When Ni4ZnP3 (#6) is calculated with r²SCAN, the density is 6.72 g/cm³, the cohesive energy is 4.19 eV/atom and the states at Fermi level is 0.39 per eV per atom.

When ScTaN2 (P63/mmc) is calculated with PBE, the density is 9.72 g/cm³, the energy above competing phases is -118 meV/atom, the cohesive energy is 7.34 eV/atom and the states at Fermi level is 0.01 per eV per atom.

When K2ThCl6 (#14) is calculated with r2SCAN+rVV10, the density is 3.09 g/cm³ and the cohesive energy is 4.26 eV/atom.

We ran r²SCAN on Rb2TlBiO3 (#160) and found that its volume is 25 Å³/atom.

When La3GdO6 (#164) is calculated with r²SCAN, the density is 7.00 g/cm³, the energy above competing phases is 19 meV/atom and the cohesive energy is 6.96 eV/atom.

When Na2Ni3O6(O2) (#2) is calculated with r2SCAN+U, the largest atomic moment is 1.38 μB, the magnetisation is 0.07 T, the size of the spin polarisation at Fermi level is 100 % and the lead of parallel spins over the best other order is -8 meV per magnetic atom.

We ran the free ion's multiplets on TbSc4S5 (I4/m) and found that its free f ion's effective moment at 300 K is 9.7 μB.

When LuCu4Ga (#216) is calculated with PBEsol, at 300 K with vibrations, the volume at 300 K with vibrations by PBEsol is 14.13 Å³ per atom.

When AuCu3-type LaSn3 is calculated with r²SCAN, the density is 7.43 g/cm³, the energy above competing phases is 3 meV/atom, the cohesive energy is 3.99 eV/atom and the states at Fermi level is 0.71 per eV per atom.

When NaLiO (#216) is calculated with MACE-MPA-0+D3(BJ) (machine-learned potential), the volume is 11 Å³/atom.

When (H3O)K3(HSO4)4 (#1) is calculated with G0W0 with the Bethe-Salpeter equation (from r2SCAN), the calculated optical gap by G0W0 and the Bethe-Salpeter equation is 8.36 eV, the energy of the lowest direct exciton by G0W0 and the Bethe-Salpeter equation is 8.40 eV and the calculated binding energy of the exciton that the optical gap counts is 1.41 eV.

When Zn4TeS3 (P-43m) is calculated with HSE06, the calculated least direct gap is 2.30 eV.

We ran r²SCAN on CuBr (#70) and found that its density is 5.35 g/cm³, its energy above competing phases is 86 meV/atom and its cohesive energy is 2.90 eV/atom. In experiments on CuBr (F-43m), the cohesive energy is 132.8 kcal/mol. In experiments on CuBr (zincblende, F-43m), the density is 5.169 g/cm³ (single crystal, 300 K, X-ray density).

When RbBaLuF6 (#149) is calculated with HSE06, the calculated band gap is 8.3 eV.

We ran r2SCAN+rVV10 on NbS3-I (#2) and found that its density is 4.08 g/cm³, its energy above competing phases is 27 meV/atom and its cohesive energy is 4.95 eV/atom. As measured, it has a density of 4.143 g/cm³ (distorted ZrSe3 type).

When Lu3YSn2C2 (#156) is calculated with PBEsol, at 300 K with vibrations, the volume at 300 K with vibrations by PBEsol is 20.65 Å³ per atom.

When Tm2MgPt2 (#127) is calculated with PBE, the density is 11.59 g/cm³ and the states at Fermi level is 0.57 per eV per atom.

When GeSi3 (#160) is calculated with PET-OMAD-S (machine-learned potential), the shear modulus (Hill average) is 48.00 GPa, the Young's modulus (Hill average) is 120.5 GPa, the elastic constant C11 is 153.6 GPa, the elastic constant C12 is 50.87 GPa, the elastic constant C13 is 42.05 GPa and the elastic constant C33 is 162.6 GPa.

When KHCO3 (P1) is calculated with r²SCAN, the static dielectric constant is 5.

We ran HSE06 on Al4CO4 (#36) and found that its magnetic moment is 0.0 μB/atom.

When Sr2ZrSnO6 (#14) is calculated with r²SCAN, the calculated band gap is 4.9 eV.

We ran r²SCAN on Na4Ti11O24 (#12) and found that its density is 3.53 g/cm³, its energy above competing phases is 11 meV/atom and its cohesive energy is 6.31 eV/atom.

When Ti5GaSb2 (#140) is calculated with PBEsol+DMFT at 600 K with a fixed double counting, the magnetic ions' share of the states at the poorer edge of the gap by DMFT, taken as 0 if there is no gap or a wide band sets it is 0.0 %.

We ran r²SCAN on FeAlO2(OH)2 (Fdd2) and found that its magnetic moment is 0.0 μB/atom.